Measurements on ZnS (phase not stated) find a pressure slope of the gap of 64 meV/GPa (linear coefficient). Measurements on ZnS (zincblende, F-43m) find a bulk modulus of 77.6 GPa. With DFT (r2SCAN), we obtain for trigonal ZnS in P3m1 a first-order pressure coefficient of the electronic gap of 58.6 meV/GPa, a calculated volume deformation potential of the band gap aV of -4.61 eV, a calculated volume deformation potential of the minimum direct band gap of -4.61 eV and a bulk modulus under hydrostatic loading of 78.6 GPa.
Calculations on monoclinic Cs2AcUS4 in P2/m with r²SCAN+rVV10 yield an E_f of -1.96 eV per atom.
Calculations on monoclinic Cr2NiRh6 in C2/m with DFT (r2SCAN) yield an average Bader charge of Cr of 0.99 e, an average Bader charge of Ni of 0.02 e and an average Bader charge of Rh of -0.33 e.
With r²SCAN+rVV10, we obtain for orthorhombic KLiUSe3 in Cmcm a Drude plasma frequency of 1.44 eV, a root mean square (RMS) electron velocity on the Fermi surface of 2.41 ×10⁵ m/s, a product of electrical resistivity ρ and carrier mean free path λ of 64.5 ×10⁻¹⁶ Ω m², a min. plasma freq. of 0.20 eV, an ωp,max of 1.92 eV and a resistivity–mean free path product along the best axis of 40.5 ×10⁻¹⁶ Ω m².
Calculations on tetragonal Rh3P2 in P-4m2 with DFT (r2SCAN) yield a mean atomic volume of 13.9 Å³/atom.
Calculations on L12 Ni3Ge in Pm-3m (-4.5% biaxial strain in the (111) plane) with LDA+SOC (remark: doubtful: the average over energy may be far from the value at the Fermi level itself, and can even change the other way) yield a mean density of states in a window of roughly ±0.2 eV centred on EF of 0.522 states/eV per atom.
With DFT (r2SCAN), we obtain for Pd4CuSn in C2/m a shear elastic modulus of 31.5 GPa, a Young's modulus of elasticity of 88.7 GPa, a lateral contraction ratio ν of 0.41, a crystal density of 11.1 g/cc, a bulk modulus under hydrostatic loading of 162 GPa and an A^U of 13.
With r²SCAN+rVV10, we obtain for monoclinic C2H6O6S2Zn in Cc an elastic stiffness C46 of -0.9 GPa.
Calculations on the (100) surface plane of orthorhombic CaZnO2 in Pna21 (outermost layer CaO, subsurface Zn) with DFT (r2SCAN) yield a height of occupied surface states above the valence-band maximum (VBM) of 0.14 eV and a direction-averaged surface stress (tensile positive) of 0.0 N/m.
Calculations on tetragonal ZrAuGe2 in P4/mmm with DFT-LDA yield an E_f of -0.48 eV per atom.
With DFT (r2SCAN), we obtain for triclinic Zn4Si8O17(BO3)2 in P1 an E_f of -2.63 eV per atom.
Calculations on tetragonal La2Ir3CuGa4 in P-4m2 with DFT (r2SCAN) yield a DOS at EF of 0.67 per eV per atom.